Calculated properties

Sr3LaScN4 (P-1) was studied in DFT (r2SCAN), where its mass per unit volume equals 4.76 g/cm^3, its energy relative to the most stable decomposition products equals 36 meV/atom and its crystal binding energy relative to isolated atoms equals 4.78 eV per atom.